Calculated properties

1. monoclinic Au1 F5 Ni1 (space group C2/c): r²SCAN+U Néel temperature 13 K, mean-field critical temperature 20 K, paramagnetic Curie temperature θp -20 K, spin wave (SW) bandwidth WSW 5.1 meV, highest magnon speed 2.9 km s⁻¹, magnon velocity (minimum) 1.2 km s⁻¹
2. amorphous Y43Hf24Zr23Al10 oxide: r²SCAN with HSE06's shift (remark: a learned potential made the glass) computed Tauc band gap 5.334 eV, RI at 633 nm 2.038
3. monoclinic Ag1 B2 O6 Sr2 (space group C2/m): r²SCAN shifted to the HSE06 gap lowest photon energy with direct absorption coefficient α_dir ≥ 10 μm⁻¹ 2.09 eV, η_max of an ideal 0.5 μm thick solar cell (direct transitions only) 19.6 %
4. rhombohedral F6 Rh1 Sb1 (space group R-3): DFT-HSE06 formation energy from the elements -2.05 eV atom⁻¹
5. TiNiPd2 (space group F222): DFT-r2SCAN N(E) within ~0.4 eV of EF 0.702 states/eV per atom, largest normal-mode wavenumber at the simulation cell's Brillouin-zone center 227.6 cm⁻¹, mixing enthalpy with respect to I4/mmm TiPd3 and I4/mmm TiNi3 40.09 meV/atom
6. monoclinic Ag3 F8 Zn1 (space group Cm): DFT-HSE06 computed band gap 2.25 eV
7. La6P2NSe3 (space group C2/m): r²SCAN+rVV10 wavelength of the reflectance dip 730 nm, reflectivity at the dip 5 %
8. monoclinic Ag2 Cr2 Ni1 Se6 (space group C2/m): DFT-r2SCAN (remark: may be too low, without LO-TO splitting) upper limit of the phonon spectrum 282 cm⁻¹
9. monoclinic Al1 Co4 Cu3 (space group Cm): DFT (LDA) magnetic moment per atom 0.58 Bohr magnetons per atom
10. triclinic B2 Cl1 La1 O4 (space group P-1): DFT-r2SCAN rms vibrational amplitude of lanthanum along a single axis at T = 0 K 0.034 Å, rms vibrational amplitude of boron along a single axis at T = 0 K 0.054 Å, rms vibrational amplitude of oxygen along a single axis at T = 0 K 0.059 Å, rms vibrational amplitude of chlorine along a single axis at T = 0 K 0.060 Å
11. orthorhombic Ba5 Bi2 O2 (space group Pnma): r²SCAN+rVV10 magnetic moment per atom 0.00 Bohr magnetons per atom
12. rhombohedral Cl18 Gd1 Ta6 (space group R-3): r²SCAN+rVV10 EFG Vzz (Gd) -1.88 ×10²¹ V/m², electric field gradient asymmetry η at the gadolinium nucleus 0.00, Gd quadrupolar coupling constant CQ (absolute value) 57.8 MHz, highest Gd NQR frequency 28.9 MHz, EFG Vzz (Ta) -16.3 ×10²¹ V/m², electric field gradient asymmetry η at the tantalum nucleus 0.01
13. cubic Al3 Co3 Si4 (space group Im-3m): DFT-r2SCAN mean on-site force constant Φii of Co 253 N/m, mean on-site force constant Φii of Al 122 N/m, mean on-site force constant Φii of Si 153 N/m
14. cubic Si(110) covered by NaCl-type KI(100), coincidence cell 2: r²SCAN+rVV10 work of separation per unit area 0.230 J m⁻², smallest cross-interface atomic separation 2.63 Å, interfacial dipole shift -1.24 eV
15. orthorhombic Al1 Ga5 P4 Sb2 (space group Pmm2), tellurium atom occupying an antimony lattice site, 1 out of 8: SCAN+rVV10 (remark: doubtful: it includes the strain energy of another functional's geometry) substitutional energy 0.45 eV
16. rhombohedral ordered Ga0.25Al1.75O3 (space group R-3), vacancy on the aluminum sublattice, at (0.0, 0.5, 0.15), Wyckoff 18f, defect E_form minimized over allowed chemical potentials: r²SCAN with HSE06 band edges energy of defect formation with the Fermi level at the gap centre 1.72 eV
17. orthorhombic Cu3 Sc2 Zr1 (space group Cmmm): DFT-r2SCAN electronic density of states at the Fermi level N(EF) 0.74 per eV per atom
18. tetragonal Mg1 Mn5 O8 (space group I-4m2): r²SCAN+U density ρ 4.55 g/cm3, E_hull (compound itself excluded from the hull) 2 meV/atom
19. orthorhombic Al2 Ba2 Ge1 Si1 Zn4 (space group Amm2), uniaxially strained by -2.25% along [001], zero transverse strain: DFT-r2SCAN N(E) within ~0.2 eV of EF 0.364 states/eV per atom, elastic strain energy 3.356 meV/atom, tension-positive uniaxial stress -2.345 GPa
20. orthorhombic Mn2 Pd3 Pt3 (space group Pmmm): DFT-r2SCAN electronic density of states at the Fermi level N(EF) 0.87 per eV per atom
21. YNiRu2B (space group P4/mmm): DFT-r2SCAN worst-axis ρ0λ 23.5 ×10⁻¹⁶ Ω m², charge-current spin polarization Pj -15 %
22. CdGaSbSe (space group R3m), C on Sb's site, in the growth that favours it most: r²SCAN+rVV10 with HSE06 band edges energy of defect formation with the Fermi level at the gap centre 2.36 eV
23. tetragonal Ge1 Mn2 Se4(101) surface (space group I-42m), 5.1-Å-thick slab: MGGAC (remark: not the ground state) maximum local spin moment 4.479 Bohr magnetons
24. YAgMo2O8 (space group P-1): DFT-r2SCAN elastic constant C24 8.2 GPa, elastic constant C25 1.3 GPa, elastic constant C26 18.0 GPa, elastic constant C34 -8.8 GPa, elastic constant C35 -3.4 GPa, elastic constant C36 6.8 GPa